Calculations on Hg2PoF5 in P41212 with DFT-r2SCAN yield a transparency bandwidth above the lowest plasmon energy of 2.43 eV, a hyperbolic bandwidth of 1.81 eV, a CIELAB chroma of 63, a L* of 53, a CIELAB a* of 43 and a b* of 46.